tetragonal magnesium yttrium silicide Mg2YSi2 (P4/mmm) by HSEsol → DOS near EF (about ±0.4 eV) 0.265 states/eV per atom
BaAu2O4 (I41/a) by r2SCAN shifted to the HSE06 gap → direct absorption onset at α = 1 μm⁻¹ 3.18 eV, computed absorption onset energy minus bandgap 0.08 eV, direct absorption onset at α = 10 μm⁻¹ 4.10 eV, α at 589 nm (direct transitions only) 0.00 per μm, ideal solar cell efficiency for a 0.5 μm thick absorber with direct absorption only 2.5 %
cubic intermetallic Ti3Ni (Pm-3n) by r2SCAN meta-GGA → unscreened Drude ħω_p 2.55 eV, lowest plasmon frequency 16.16 eV, localised surface plasmon Q factor (−ε1/ε2) for 633 nm light 0.36, total solar absorptance of an opaque surface 36 %, luminous transmittance of a 10 nm thick film 20 %, absorptive part ε2 of the interband dielectric function averaged from 800 to 2500 nm 58
rhombohedral Sb2S2Se (R-3m), ε_biax = -2.25% in the (0001) plane, all other strains zero by rVV10 → lowest q = 0 optical phonon frequency ν_opt (minus sign if imaginary) 55.53 cm^-1
aluminum antimonide AlSb by OFR2 → lattice parameter a 6.144 Å [experimental value: a = 6.135 Å (zinc blende)]
triclinic nickel cobalt oxide NiCo5O12 (P-1) by r2SCAN+U+rVV10 shifted to the HSE06 gap → computed absorption onset energy minus bandgap 0.30 eV, direct absorption onset at α = 10 μm⁻¹ 2.73 eV, α at 589 nm (direct transitions only) 0.00 per μm, ideal solar cell efficiency for a 0.5 μm thick absorber with direct absorption only 12.4 %
monoclinic barium manganese iodide Ba2MnI6 (P2_1/c) by r2SCAN+U+rVV10 → abs(m_spin) on Mn (SOC) 4.61 μB
cubic intermetallic TiNbRe2 (Fm-3m) by r2SCAN meta-GGA → compression modulus 261 GPa